At the HSE06 hybrid DFT level, a-Te38.4Ge21Sb19Si12Se9.6 (remark: a learned potential made the glass) shows a computed Eg (without band tails) of 1.385 eV.
At the HSE06 hybrid DFT level, a-Se35.4S32.6As27Sb5 (remark: a learned potential made the glass) shows a computed Eg (without band tails) of 2.389 eV.
According to HSE06 hybrid DFT, a-Se61Sb18As11Ge10 (remark: a learned potential made the glass) has a computed Eg (without band tails) of 2.174 eV.